Calculations on monoclinic Co2Ni2GeSi3 in Pm, monoclinic with DFT (PBEsol) yield a volume of the unit cell of 95.36 Å³ and a number of formula units Z of 1.

With PET-MAD-S 1.6 (machine-learned potential), we obtain for pyrite-type PdS2 in Pa-3, cubic a unit cell volume (Z = 4) of 208.6 Å³ and a volume per atom of 17.38 Å³.

With r2SCAN meta-GGA, we obtain for triclinic Ba2VO2F5 in P-1, triclinic a volume of the conventional unit cell of 319.8 Å³ and a number of atoms in the cell of 20.

Calculations on rhombohedral In5Al3Sb8 in R3m, rhombohedral with r2SCAN meta-GGA yield a unit cell volume (hexagonal axes, 48 atoms) of 1583 Å³.